AlAuY (space group F-43m) was studied in DFT (PBEsol), where its cell volume equals 278.0 Å³ and its number of atoms in the cell equals 12. Within r²SCAN+rVV10, SeO2 (space group R-3) is found to have a unit cell volume (hexagonal axes) of 1578 Å³ and a number of formula units Z of 36. Nb3Co2Cu (space group P-3m1) was studied in OFR2, where its cell volume V (Z = 1) equals 84.00 Å³ and its volume per atom equals 14.00 Å³. CdZn3(CN2)4 (space group C2) was studied in r²SCAN+rVV10, where its unit cell volume (32 atoms) equals 434.9 Å³ and its volume per atom equals 13.59 Å³. SnZnCu2S4 (space group I-4) was studied in RPBE, where its volume of the conventional unit cell equals 346.7 Å³, its number of formula units Z equals 2 and its volume per atom equals 21.67 Å³. Rh3Mg5 (space group I4/mmm) was studied in r2SCAN meta-GGA, where its unit cell volume equals 254.4 Å³, its number of atoms in the cell equals 16 and its volume per atom equals 15.90 Å³. MoNb2Ge2 (space group P4/mbm) was studied in r2SCAN meta-GGA, where its cell volume V (Z = 2) equals 162.2 Å³. Within DFT-LDA, SbAsV2O8 (space group P2) is found to have a unit cell volume (Z = 1) of 174.2 Å³. Bi2ErTl3S6 (space group C2/m) was studied in r²SCAN+rVV10, where its cell volume equals 630.2 Å³ and its number of formula units Z equals 2. Pb4NiRh (space group I422) was studied in DFT-LDA, where its conventional cell volume (Z = 2) equals 248.6 Å³. TaLaO4 (space group C2/m) was studied in r²SCAN+D3(BJ)-ATM, where its cell volume V (24 atoms) equals 398.9 Å³. Zr4RuSi4 (space group C2/m) was studied in r2SCAN meta-GGA, where its cell volume (Z = 2) equals 308.7 Å³. Sn2Pb2S3Se (space group R-3m) was studied in optPBE-vdW, where its cell volume V (hexagonal axes, 24 atoms) equals 652.7 Å³ and its volume per atom equals 27.19 Å³. Within DFT (PBE), RhLa (space group Cmcm) is found to have a unit cell volume of 191.4 Å³ and a number of formula units Z of 4. Within r2SCAN meta-GGA, Rh3Ni (space group P6_3/mmc) is found to have a cell volume (8 atoms) of 105.4 Å³ and a volume per atom of 13.18 Å³. Within SevenNet-l3i5 (machine-learned potential), InP (space group P4_2/mnm) is found to have a unit-cell volume of 223.7 Å³ and a number of atoms in the cell of 8. Within SG4, Cu4NaRbCl4I2 (space group Pm) is found to have a unit cell volume (12 atoms) of 303.1 Å³. Within DFT (PBE), B3 AlP is found to have a unit cell volume (Z = 4) of 166.9 Å³. Within r2SCAN meta-GGA, ScCl3 (space group Pm-3m) is found to have a unit cell volume (Z = 1) of 122.6 Å³. Within SevenNet-l3i5 (machine-learned potential), Zn2KRbF6 (space group P4/mmm) is found to have a unit cell volume of 143.6 Å³ and a number of formula units Z of 1. Ni7Ge3 (space group C2/m) was studied in r2SCAN meta-GGA, where its unit cell volume equals 229.6 Å³ and its number of formula units Z equals 2. C20H14Cl2 (space group P21/c) was studied in r²SCAN+rVV10, where its unit-cell volume (Z = 2) equals 720.0 Å³. Na2CeBr6 (space group R-3) was studied in r²SCAN+rVV10, where its cell volume V (hexagonal axes, Z = 3) equals 854.8 Å³ and its volume per atom equals 31.66 Å³. Al4FeCo2 (space group I4mm) was studied in r2SCAN meta-GGA, where its cell volume V equals 182.5 Å³ and its number of formula units Z equals 2. post-perovskite SnCaO3 was studied in r²SCAN+D3(BJ)-ATM, where its volume of the conventional unit cell (Z = 4) equals 241.7 Å³. AlCuNi (space group Amm2) was studied in AM05, where its unit-cell volume equals 164.9 Å³ and its number of formula units Z equals 4. CuAgCl2 (space group P3m1) was studied in PET-OMat-S (machine-learned potential), where its unit cell volume equals 91.83 Å³ and its number of atoms in the cell equals 4. Within r2SCAN meta-GGA, LaCe2Fe3Ge9 (space group Fmm2) is found to have a unit-cell volume of 1093 Å³ and a number of atoms in the cell of 60. Within AM05, hexagonal MnSb is found to have a cell volume (Z = 2) of 74.83 Å³. Within r2SCAN meta-GGA, W3Zn2O8 (space group P6_3mc) is found to have a cell volume of 288.3 Å³ and a number of formula units Z of 2. Within r2SCAN meta-GGA, CuZrGeAs (space group P4/nmm) is found to have a unit cell volume of 133.1 Å³ and a number of atoms in the cell of 8. MnCo2Pt5Ni2 (space group P2/m) was studied in HSE06 hybrid DFT (remark: doubtful: the cell isn't fully relaxed), where its unit cell volume equals 142.4 Å³, its number of atoms in the cell equals 10 and its volume per atom equals 14.24 Å³.